r²SCAN predicts that Hf3Ru4Sn (Pmmm, orthorhombic) has a states at the Fermi level per eV per atom of its element (Hf 5d) of 0.059, a states at the Fermi level per eV per atom of its element (Ru 4d) of 0.049, a states at the Fermi level per eV per atom of its element (Sn 5s) of 0.005 and a states at the Fermi level per eV per atom of its element (Sn 5p) of 0.032. the study of adsorption in HSE06 (starting from r2SCAN's structures) predicts that the Sc5Hf3N8 (01-12) surface (R-3m, rhombohedral) has an adsorption energy of O by HSE06 of -0.244 eV.